Calculated properties

Calculations on ThCoSi3 (No. 107) with r²SCAN yield an interband ε_2 at 3 eV of 20 and an interband ε_2 at 5 eV of 12. Calculations on WNi2Cu (No. 123) with r²SCAN yield an interband ε_2 at 0.5 eV of 74, an interband ε_2 at 0.75 eV of 62, an interband ε_2 at 1 eV of 48, an interband ε_2 at 1.25 eV of 48, an interband ε_2 at 1.5 eV of 36 and an interband ε_2 at 2 eV of 22. With r²SCAN, we obtain for NbC (P63/mmc) an interband ε_2 at 0.5 eV of 53, an interband ε_2 at 0.75 eV of 43, an interband ε_2 at 1 eV of 48, an interband ε_2 at 1.25 eV of 49, an interband ε_2 at 1.5 eV of 33 and an interband ε_2 at 2 eV of 15. With r²SCAN, we obtain for Sr6Ag5Sn (Cmmm) an interband ε_2 at 0.5 eV of 35, an interband ε_2 at 0.75 eV of 43, an interband ε_2 at 1 eV of 38, an interband ε_2 at 1.25 eV of 20, an interband ε_2 at 1.5 eV of 12 and an interband ε_2 at 2 eV of 8.0. With r²SCAN, we obtain for Y2Ag2Au (No. 139) an interband ε_2 at 0.5 eV of 30, an interband ε_2 at 0.75 eV of 47, an interband ε_2 at 1 eV of 16, an interband ε_2 at 1.25 eV of 14, an interband ε_2 at 1.5 eV of 15 and an interband ε_2 at 2 eV of 14. With r²SCAN, we obtain for IrSb2 (No. 58) an interband ε_2 at 3 eV of 19 and an interband ε_2 at 5 eV of 13. Calculations on In (indium) (No. 64) with r²SCAN yield an interband ε_2 at 0.5 eV of 63, an interband ε_2 at 0.75 eV of 46, an interband ε_2 at 1 eV of 40, an interband ε_2 at 1.25 eV of 34, an interband ε_2 at 1.5 eV of 33 and an interband ε_2 at 2 eV of 52. Calculations on CuZnGa3 (No. 2) with r²SCAN yield an interband ε_2 at 0.5 eV of 35, an interband ε_2 at 0.75 eV of 16, an interband ε_2 at 1 eV of 11, an interband ε_2 at 1.25 eV of 11, an interband ε_2 at 1.5 eV of 10 and an interband ε_2 at 2 eV of 15. Calculations on Sc4GeTe3 (No. 139) with r²SCAN yield an interband ε_2 at 3 eV of 9.0 and an interband ε_2 at 5 eV of 7.7. With r²SCAN, we obtain for Hf2Pt9Zn (No. 123) an interband ε_2 at 0.5 eV of 31, an interband ε_2 at 0.75 eV of 28, an interband ε_2 at 1 eV of 23, an interband ε_2 at 1.25 eV of 24, an interband ε_2 at 1.5 eV of 22 and an interband ε_2 at 2 eV of 39. Calculations on CaSc2Rh3 (P4/mmm) with r²SCAN yield an interband ε_2 at 0.5 eV of 64, an interband ε_2 at 0.75 eV of 37, an interband ε_2 at 1 eV of 38, an interband ε_2 at 1.25 eV of 24, an interband ε_2 at 1.5 eV of 15 and an interband ε_2 at 2 eV of 9.5. With r²SCAN, we obtain for Ni2CuZn (P4/mmm) an interband ε_2 at 0.5 eV of 43, an interband ε_2 at 0.75 eV of 33, an interband ε_2 at 1 eV of 28, an interband ε_2 at 1.25 eV of 24, an interband ε_2 at 1.5 eV of 24 and an interband ε_2 at 2 eV of 18.